HSE06 hybrid DFT gives RbNa5H6 [P-62m] a theoretical band gap of 3.27 eV.

GGA-PBEsol gives Ni8CuRhAl10 [I4/mmm, No. 139] (+4.5% biaxial strain in the (001) plane, other dimensions held) a theoretical band gap of 0.00 eV.

r2SCAN meta-GGA gives TiNb2Si2C5 [R3m, No. 160] (on the lattice of HfNb2Si2C5) a theoretical band gap of 0.00 eV.

r²SCAN+rVV10 predicts that C10H10Br2N6O2Zn [P21/m, No. 11] has a theoretical band gap of 2.38 eV.

GGA-PBEsol gives BaScTe2F [P4/mmm] (remark: doubtful: the gap is so narrow that the bands may be crossed or inverted) a theoretical band gap of 0.12 eV.

HSE06 hybrid DFT gives YWN3 [P21/m, No. 11] a theoretical band gap of 2.40 eV.

HSE06 hybrid DFT gives Ti3SBr7 [P3m1] a theoretical band gap of 2.00 eV.

CAM-B3LYP predicts that RbKAuAs [P21/m, No. 11] has a theoretical band gap of 3.91 eV.

DFT-LDA predicts that CoIrGe2 [Pmn21] (-2% uniaxial strain along [010]) has a theoretical band gap of 0.00 eV.

PBE0 gives C6N6S3 [P21] (at 2 GPa) a theoretical band gap of 2.58 eV.

BLYP predicts that In3SbSe2 [Immm, No. 71] (at 0.5 GPa) has a theoretical band gap of 0.00 eV.

HSE06 hybrid DFT predicts that Cs3Li2GaMo4O16 [I-42d, No. 122] has a theoretical band gap of 5.74 eV.

HSE06 hybrid DFT predicts that RbInO2 [R-3m, No. 166] (+3% uniaxial strain along [0001], other dimensions held) has a theoretical band gap of 3.44 eV.

HSE12s predicts that TaRhPt [P63/mmc, No. 194] has a theoretical band gap of 0.00 eV.

WC gives Tl2GeI4 [I4/mmm, No. 139] a theoretical band gap of 0.66 eV.

BEEF-vdW gives BeCu2Cl4 [I-42m, No. 121] a theoretical band gap of 2.14 eV.

r²SCAN+U gives olivine-type MgMnGeO4 a theoretical band gap of 2.40 eV.

HSE06 hybrid DFT gives Ag2V3PoS6 [P-62m, No. 189] a theoretical band gap of 0.71 eV.

rVV10 predicts that CrIBr2 [C2, No. 5] (spins alternating (001) planes) has a theoretical band gap of 1.36 eV.

HSE06 hybrid DFT predicts that C16H10Br2O3 [P-1, No. 2] has a theoretical band gap of 3.40 eV.

r2SCAN meta-GGA gives Ti2V3C4 [C2/m] a theoretical band gap of 0.00 eV.

GGA-PBEsol predicts that Ni2TaPO7 [Cm] (remark: not the ground state) has a theoretical band gap of 0.44 eV.

HSE06 hybrid DFT gives Zn6SnSiNF [F-43m] a theoretical band gap of 0.00 eV.

HSE12 predicts that NbMo2S3Se3 [P3m1, No. 156] has a theoretical band gap of 0.00 eV.